Calculated properties

Mg2TiGeO6 [R3, #146]
functional: r2SCAN
net moment per formula unit: 0.00 μB

potassium yttrium pentafluoride [Cmcm, #63]
functional: r2SCAN
total magnetic moment per formula unit: 0.00 μB

KH2PO3S [Cm, #8]
functional: r2SCAN
total magnetic moment per formula unit: 0.00 μB

MnSe [I-4m2]
functional: LDA
total spin moment: 0.00 μB/formula unit

IrRhCo2Al4 [P4/mmm]
functional: BEEF-vdW
magnetic moment: 0.44 μB/formula unit

rubidium hexatitanate [C2/m, #12]
functional: r2SCAN
magnetic moment per formula unit: 0.00 μB

Ta6VFe [Cmmm]
functional: optPBE-vdW
net moment per formula unit: 0.10 μB

YZr2N5 [P4/mmm, #123]
functional: r2SCAN
net moment: 0.00 μB/formula unit

gallium(II) selenide [I4/mcm, #140]
functional: r2SCAN+rVV10
magnetic moment per formula unit: 0.00 μB

Mg14FeSb [P-6m2, #187]
functional: r2SCAN
magnetic moment: 2.93 μB per formula unit

La2RuAlO6 [Fm-3m, #225]
functional: PBEsol
remark: another spin order may be lower
magnetic moment: 0.86 μB per formula unit

NiFeHfTi2Mo17S39 [P1]
functional: r2SCAN
remark: the magnetic order is undecided
magnetic moment: 4.62 μB per formula unit

TiFe2In [P4/mmm, #123]
functional: r2SCAN
remark: doubtful
net moment: 3.86 μB per formula unit

Cu4Zr3Te8 [P3m1, #156]
functional: r2SCAN
magnetic moment: 0.00 μB per formula unit

CaY8Mn7O24 [P-1, #2]
functional: r2SCAN+U
total spin moment: 27.00 μB/formula unit

KAlPH [P3m1, #156]
functional: r2SCAN
total magnetic moment: 0.00 μB/formula unit

WVSe4 [P-6m2, #187]
functional: r2SCAN
total spin moment per formula unit: 0.97 μB

Y4GeTe4 [C2/m]
functional: r2SCAN+rVV10
net magnetic moment per formula unit: 0.00 μB

Mn2Ag2AlS6 [C2/m]
functional: LDA
net moment per formula unit: 5.00 μB

TaMn2Si [Fm-3m, #225]
functional: HISS
total spin moment: 1.0 μB per formula unit

sodium dimolybdate [Cmce, #64]
functional: r2SCAN
magnetic moment: 0.00 μB/formula unit

Cu16MgGa6ZrB8S32 [P-4, #81]
functional: r2SCANh
magnetic moment per formula unit: 0.00 μB

LaIrGe2 [Immm]
functional: PBEsol
total spin moment: 0.00 μB/formula unit

DyRuSi3 [I4mm, #107]
functional: PBEsol
remark: another spin order may be lower
net moment: 4.76 μB per formula unit